Simulation summary

- ordered Ta0.75Nb0.25FeCoGa (P-43m): GGA-PBEsol cell parameter a 5.860 Å, mass density 11.34 g cm⁻³, average nearest-neighbor distance ⟨dNN⟩ 2.535 Å, d_min(Ga–first shell) 2.533 Å, longest center-to-vertex distance in the Ga coordination polyhedron 2.539 Å
- Y2Co2Ru (C2/c): r²SCAN volume 18.5 Å3/atom
- CrP2 (C2/m), conduction-band electrons: r²SCAN with spin–orbit coupling (remark: The undoped crystal's own electrons and holes change the coefficient by 10 μV/K or more up to 10²¹ per cm³ at 300 K, up to 10²¹ at 600 K and up to 10²¹ at 900 K, and the second set's often at heavier doping and lower temperature too. Those values, of which some even have their sign reversed, hang on the overlap, and on giving electrons and holes the same relaxation time. r2SCAN can close a real gap. HSE06 gives these bands no gap) thermopower at 900 K for a doping level of 1e+18 cm⁻³ 16 μV/K, thermopower at 900 K for a doping level of 1e+19 cm⁻³ 16 μV/K, thermopower at 900 K for a doping level of 1e+20 cm⁻³ 16 μV/K, thermopower at 900 K for a doping level of 1e+21 cm⁻³ 11 μV/K
- cubic double perovskite Rb2KBiF6, conduction-band electrons: r²SCAN with spin–orbit coupling (remark: The electrons are so heavy that they may hop rather than move in bands, which the calculation assumes) peak τ-scaled power factor σS²/τ at 300 K 14 ×10¹⁰ W/(m K² s), peak τ-scaled power factor σS²/τ at 600 K 12 ×10¹⁰ W/(m K² s), peak τ-scaled power factor σS²/τ at 900 K 9.1 ×10¹⁰ W/(m K² s)
- BaAg3Ga (I4mm): HSE volume 24.8 Å3/atom
- amorphous La0.58Ba0.42O1.29: r²SCAN+rVV10 (remark: a learned potential made the glass; this method failed its lab check; its conductivities tend to be low) Allen-Feldman thermal conductivity at 300 K 0.607 W m-1 K-1, heat diffusivity at 300 K 0.332 mm²/s
- La3GaO (Pm-3m): r²SCAN+rVV10 formation energy -1.55 eV atom⁻¹
- Nb5Ru3 (Im-3m): r²SCAN mass density 9.83 g cm⁻³, formation energy with respect to competing phases 3 meV atom⁻¹, energy of cohesion 6.66 eV atom⁻¹, total density of states (TDOS) at EF 0.70 per eV per atom
- Gd3FeO6 (Cmc2_1): r²SCAN+U and HSE06 frequency of the most intense IR-active phonon 301 cm-1, IR intensity of the most intense mode 1272 km/mol, combined IR intensity of all vibrational modes 7818 km/mol, highest infrared-active longitudinal optical mode frequency 671 cm-1
- Rb3AuBrCl (P2_1/m): r²SCAN+rVV10 distance to the convex hull 92 meV atom⁻¹, energy of cohesion 2.93 eV atom⁻¹, mass density 4.08 g cm⁻³, heat of formation with spin-orbit effects included -1.393 eV atom⁻¹
- Ti3NTe (Cmcm), W dopant on a Ti site (W_Ti) (site 2 of 2), site fraction 1/18: r²SCAN ΔE_sub 2.27 eV
- USb (R-3m): r²SCAN+rVV10 electronic density of states at the Fermi level N(EF) 0.29 per eV per atom
- pyrochlore Gd2Ti2O7: r²SCAN+U largest site-resolved magnetic moment 6.82 μ_B, Js 0.00 T, min(E_non-FM) − EFM -3 meV per magnetic atom; vs experiment: ordered moment = 7 μB (pyrochlore, polycrystal, for Gd, 0.8 K, on the ordered three quarters of Gd spins, intermediate phase, 160Gd-enriched, polarised neutron diffraction)
- NbVMo2 (P4/mmm): r²SCAN elastic stiffness constant C11 390 GPa, elastic stiffness constant C12 149 GPa, elastic stiffness constant C13 149 GPa, elastic stiffness constant C33 395 GPa, elastic stiffness constant C44 43.9 GPa, elastic stiffness constant C66 47.6 GPa
- ordered Cs0.5Rb0.5LiTe (P4mm): LDA isotropic shear modulus μ (Hill approximation) 10.43 GPa, Young's modulus E in the Hill approximation 26.89 GPa, C11 39.74 GPa, C12 10.05 GPa, C13 14.87 GPa
- La4C5Cl2 (C2/m): r²SCAN elastic shear modulus 26.6 GPa, modulus of elasticity 68.9 GPa, ν 0.30, mass density 4.99 g cm⁻³, modulus of hydrostatic compression 55.3 GPa, universal anisotropy index (5G_V/GR + KV/KR − 6) 2.5
- TaSn (P2_13): r²SCAN ε″ (interband, 0.5 eV) 49, ε″ (interband, 0.75 eV) 27, ε″ (interband, 1 eV) 25, ε″ (interband, 1.25 eV) 23, ε″ (interband, 1.5 eV) 21, ε″ (interband, 2 eV) 18
- Ta4InGeC2 (P-6m2): r²SCAN principal EFG component Vzz at the In site -19.8 ×10²¹ V/m², electric field gradient asymmetry η at the indium nucleus 0.00, unsigned quadrupole coupling constant (QCC) of In 369 MHz, highest nuclear quadrupole resonance frequency of indium 61.5 MHz, principal EFG component Vzz at the Ge site -11.3 ×10²¹ V/m², electric field gradient asymmetry η at the germanium nucleus 0.00
- V3Nb3Pt2 (Pmm2): MACE-MPA-0 (machine-learned potential) min. optical phonon freq. at Γ (imag. as negative) 68.64 cm-1
- Al2S3 (I4_1/amd), P dopant on a S site (P_S), 16h position, fractional coordinates 0, 0.02, 0.41, optimal growth conditions for forming this defect: r²SCAN with HSE06 band edges (remark: further charges may be stable) charge-state 0 formation energy (EF at the VB maximum) 1.64 eV, charge-state -1 formation energy (EF at the VB maximum) 2.32 eV
- SrB2C2 (P4/mbm): MS-B86bl volume 12.2 Å3/atom
- Pd5Al (Pnma): GGA-PBEsol resistivity ρa at T = 300 K 10 uOhm cm, b-axis resistivity at 300 K 8.9 uOhm cm, c-axis resistivity at 300 K 8.8 uOhm cm
- YNbO2(SeO3)2 (Cmce), (010) surface, ending in half a plane of O over O: r²SCAN Δz of surface O (positive away from the slab center) -0.06 Å
- Ag2Cu2TeO6 (C2/m), (010) surface, 8.8 Å film: r²SCAN (remark: not the ground state) CBM depth below vacuum 4.87 eV